{"formula": "RbCdCl2Br", "sg": "P4/mmm", "case": "+1% uniaxial strain along [001]", "xc": "HSE", "conduction-band effective mass [mₑ]": 0.24}
{"formula": "AlHg2CuSe4", "sg": "I-4", "case": "holes", "xc": "HSE06 with spin–orbit coupling", "largest ratio of power factor to scattering time at room temperature [×10¹⁰ W/(m K² s)]": 11, "largest ratio of power factor to scattering time at 600 K [×10¹⁰ W/(m K² s)]": 37, "largest ratio of power factor to scattering time at 900 K [×10¹⁰ W/(m K² s)]": 63}
{"formula": "ZnY7", "sg": "P4/mmm", "xc": "r²SCAN", "Y 4d partial density of states at the Fermi level per eV per Y atom": 0.92, "Zn 3d partial density of states at the Fermi level per eV per Zn atom": 0.013}
{"formula": "AlZnTa4N2", "sg": "P-6m2", "xc": "HSE", "average volume per atom [Å³/atom]": 13.7}
{"formula": "CrS2O8", "sg": "P1", "xc": "r2SCAN+U", "Bader partial charge averaged over Cr sites [e]": 2.14, "Bader partial charge averaged over S sites [e]": 4.09, "Bader partial charge averaged over O sites [e]": -1.29}
{"formula": "Cu6Hg3As4S12", "sg": "R3", "case": "Se on As's site, site 9b at 0.17 0.12 0.99", "xc": "r2SCAN with HSE06 band edges", "remark": "further charges may be stable", "(+/0) donor level above the valence band [eV]": 0.48, "(+/0) donor level below the conduction band [eV]": 0.77, "(0/−) acceptor level above the valence band [eV]": 0.69, "(0/−) acceptor level below the conduction band [eV]": 0.56, "(−/3−) transition level above the valence band [eV]": 1.09, "(−/3−) transition level below the conduction band [eV]": 0.16}
{"formula": "GaRbBr6", "sg": "P1", "xc": "WC", "remark": "doubtful", "harmonic mean of the directional hole effective masses [mₑ]": 3.228}
{"formula": "Mg6SeS5", "sg": "C2/m", "case": "substitutional chromium on the magnesium site, most favourable growth environment for this defect, position 4i, (x, y, z) = (0.26, 0, 0.75)", "xc": "r2SCAN with HSE06 band edges", "energy of defect formation with the Fermi level at the gap centre [eV]": 0.27}
{"formula": "InAu10Ba", "sg": "Pmmm", "xc": "r²SCAN", "ωp [eV]": 4.50, "root-mean-square Fermi velocity [×10⁵ m/s]": 6.90, "ρ·λ [×10⁻¹⁶ Ω m²]": 18.0, "minimum unscreened plasma frequency [eV]": 3.92, "largest principal plasma frequency [eV]": 5.11, "resistivity scaling figure of merit ρλ for the best axis [×10⁻¹⁶ Ω m²]": 15.6}
{"formula": "Ti2Pt2SnSi", "sg": "P-4m2", "xc": "DFT-LDA", "calculated minimum direct band gap [eV]": 0.798}
{"formula": "Ba4KSb3O", "sg": "I4/mcm", "xc": "r2SCAN with spin–orbit coupling", "hole-band spin splitting [meV]": 0.00, "valence-band spin-splitting constant [eV Å]": 0.00, "conduction-band spin splitting [meV]": 0.00, "spin-splitting parameter α of the conduction band [eV Å]": 0.00}
{"formula": "Cd2Eu2As3", "sg": "C2/m", "xc": "r2SCAN+rVV10", "saturation magnetization [T]": 0.94, "electron spin polarisation at εF [%]": 62}